DFT results

Ti3MoC4 (R-3m) | r²SCAN | total magnetic moment 0.00 μB per formula unit
BiPbBaSbO6 (No. 146) | r²SCAN | magnetic moment per formula unit 0.00 μB
Ta2Ce2C3 (No. 166) | r²SCAN | total spin moment per formula unit 0.00 μB
CeMg2Si2-type Pd2BaAs2 | r²SCAN | total magnetic moment 0.00 μB/formula unit
Mg2CoFe3O6 (C2/m) | r2SCAN+U | net moment per formula unit 0.00 μB
Ni7Pd (Fm-3m) | GGA-PBE | total magnetic moment 4.94 μB per formula unit
MgZrO3 (magnesium zirconate) (No. 161) | r2SCAN+rVV10 | total spin moment per formula unit 0.00 μB
NiAcSb (No. 216) | r²SCAN | net magnetisation per formula unit 0.00 Bohr magnetons
Mg2TeSe (No. 160) | HSE06+D3 | magnetic moment 0.00 μB per formula unit
Mn2WO6 (P-31c) | GGA-PBE | total spin moment 2.00 μB/formula unit
Bi2O3 (bismuth oxide) (No. 61) | GGA-PBEsol | magnetic moment per formula unit 0.00 μB
Co8Ge (No. 139) | r²SCAN | magnetic moment per formula unit 14.23 μB
GaCu2BTe4 (No. 82) | r2SCAN+rVV10 | total magnetic moment 0.00 μB/formula unit
Ga3O6B (No. 176) | r²SCAN | magnetic moment per formula unit 0.00 μB
Chevrel phase InMo6Se8 (R-3) | r²SCAN | net magnetic moment 0.00 μB/formula unit
NiPt2Co (No. 65) | GGA-PBEsol | net magnetisation per formula unit 3.45 Bohr magnetons